DFT results

Compound  Symmetry  Method  Result
C$_{28}$H$_{12}$F$_2$I$_2$N$_4$S$_{12}$  P-1  r2SCAN+rVV10  carbon 2p density of states at the Fermi energy per eV per carbon atom 0.092; hydrogen 1s density of states at the Fermi energy per eV per hydrogen atom 0.001; nitrogen 2p density of states at the Fermi energy per eV per nitrogen atom 0.13; sulfur 3p density of states at the Fermi energy per eV per sulfur atom 0.21; iodine 5p density of states at the Fermi energy per eV per iodine atom 0.034; fluorine 2p density of states at the Fermi energy per eV per fluorine atom 0.021
Ag2 S6 Ti2 Zr1  P-31m  r²SCAN  silver 4d density of states at the Fermi energy per eV per silver atom 0.036; zirconium 4d density of states at the Fermi energy per eV per zirconium atom 0.35; titanium 3d density of states at the Fermi energy per eV per titanium atom 1.78; sulfur 3p density of states at the Fermi energy per eV per sulfur atom 0.12
SrAgMnCl6  P-31c  r2SCAN+U+rVV10  silver 4d density of states at the Fermi energy per eV per silver atom 0.40; strontium 4d density of states at the Fermi energy per eV per strontium atom 0.017; manganese 3d density of states at the Fermi energy per eV per manganese atom 0.35; chlorine 3p density of states at the Fermi energy per eV per chlorine atom 0.19
Ca4 Pd1 Pt1  P4/mmm  r²SCAN  calcium 3d density of states at the Fermi energy per eV per calcium atom 0.21; palladium 4d density of states at the Fermi energy per eV per palladium atom 0.033; platinum 5d density of states at the Fermi energy per eV per platinum atom 0.039
Ge1 Ni2 Pt6  C2/m  r²SCAN  nickel 3d density of states at the Fermi energy per eV per nickel atom 1.02; platinum 5d density of states at the Fermi energy per eV per platinum atom 0.62; germanium 4s density of states at the Fermi energy per eV per germanium atom 0.094; germanium 4p density of states at the Fermi energy per eV per germanium atom 0.17
Fe3 Mn1 Ta2  R-3m  r²SCAN  tantalum 5d density of states at the Fermi energy per eV per tantalum atom 0.88; manganese 3d density of states at the Fermi energy per eV per manganese atom 0.56; iron 3d density of states at the Fermi energy per eV per iron atom 0.58
SrCu2  P6/mmm  r²SCAN  strontium 4d density of states at the Fermi energy per eV per strontium atom 0.43; copper 3d density of states at the Fermi energy per eV per copper atom 0.058
Ta1 Zr7  Fm-3m  r²SCAN  zirconium 4d density of states at the Fermi energy per eV per zirconium atom 1.14; tantalum 5d density of states at the Fermi energy per eV per tantalum atom 1.16